Computed values

Calculations on NaCl-type LiBr with DFT-PBEsol yield a conventional cell volume of 158.3 Å³, a number of formula units Z of 4 and a volume per atom of 19.79 Å³.

Calculations on 2H-AlN with DFT (LDA) yield a conventional cell volume (4 atoms) of 41.06 Å³ and a volume per atom of 10.26 Å³.

Calculations on K2ScCrSe4 [P2/m] with r²SCAN+rVV10 yield a conventional cell volume (Z = 1) of 195.6 Å³.

Calculations on Hf4C3S [R-3m] with DFT-r2SCAN yield a conventional cell volume (hexagonal axes) of 331.0 Å³, a number of atoms in the cell of 24 and a volume per atom of 13.79 Å³.

With DFT-PBEsol, we obtain for W2Cr3Mo [Amm2] a conventional cell volume of 161.6 Å³, a number of atoms in the cell of 12 and a volume per atom of 13.47 Å³.

With MACE-MPA-0 (machine-learned potential), we obtain for PbGeO3 [R32] a conventional cell volume (hexagonal axes, Z = 6) of 400.0 Å³.

With DFT-PBEsol, we obtain for In3N2Sb [Imm2] a conventional cell volume (12 atoms) of 242.1 Å³.

With DFT-r2SCAN, we obtain for Tl8B2Se6BrCl [Cm] a conventional cell volume of 1092 Å³ and a number of formula units Z of 2.

Calculations on TcAuAl2 [P4/mmm] with DFT-r2SCAN yield a conventional cell volume of 57.96 Å³ and a number of atoms in the cell of 4.

With r²SCAN+rVV10, we obtain for CsRuCl6 [R-3m] a conventional cell volume (hexagonal axes, Z = 3) of 672.5 Å³ and a volume per atom of 28.02 Å³.

With revTPSS, we obtain for Cr2Si [I4/mmm] a conventional cell volume (Z = 2) of 67.50 Å³ and a volume per atom of 11.25 Å³.

With DFT-r2SCAN, we obtain for TiPd4Zn3 [P2_1/m] a conventional cell volume of 228.6 Å³ and a number of formula units Z of 2.

With DFT-r2SCAN, we obtain for Sr4Mn3Ge3O15 [P6_3/m] a conventional cell volume of 667.5 Å³ and a number of atoms in the cell of 50.

Calculations on Ag2InAsSe4 [I-4] with SevenNet-0+D3(BJ) (machine-learned potential) yield a conventional cell volume (Z = 2) of 437.5 Å³.

With r²SCAN+rVV10, we obtain for Cs3Pb2CeS6 [C2/m] a conventional cell volume of 734.4 Å³ and a number of formula units Z of 2.

Calculations on PtAl [P6_3/mmc] with DFT-r2SCAN yield a conventional cell volume (Z = 2) of 66.44 Å³ and a volume per atom of 16.61 Å³.

With MEAM (force field), we obtain for MgAl [P-6m2] a conventional cell volume (Z = 1) of 39.75 Å³ and a volume per atom of 19.88 Å³.

With r²SCAN+rVV10, we obtain for SrCaTi2Ge2O10 [P21] a conventional cell volume of 393.3 Å³ and a number of formula units Z of 2.

Calculations on SbAs [R3m] with LAK (remark: it relaxed far from the starting structure) yield a conventional cell volume (hexagonal axes) of 205.5 Å³, a number of atoms in the cell of 6 and a volume per atom of 34.25 Å³.

With DFT-r2SCAN, we obtain for V4N [P3_121] a conventional cell volume of 354.6 Å³ and a number of atoms in the cell of 30.

Calculations on CaGa2O4 [Cmcm] with DFT-r2SCAN yield a conventional cell volume of 290.6 Å³ and a number of formula units Z of 4.

With DFT (LDA), we obtain for Ca2SnGeSe4 [P2/m] a conventional cell volume (8 atoms) of 195.0 Å³ and a volume per atom of 24.37 Å³.

With DFT-HSE06, we obtain for BaCaPb [Pnma] a conventional cell volume of 470.6 Å³ and a number of atoms in the cell of 12.

Calculations on Ti3GaC [Pm-3m] with DFT-r2SCAN yield a conventional cell volume (5 atoms) of 71.25 Å³ and a volume per atom of 14.25 Å³.